First-principles data

Compound & Symmetry & Method & Result \\
\hline
Ti2CrCN2 & Fmm2 & PET-OMat-S (machine-learned potential) & conventional cell volume (Z = 4) 229.2 Å³ \\
LuTaO4 & P2/c & r2SCAN & conventional cell volume (12 atoms) 142.7 Å³; volume per atom 11.89 Å³ \\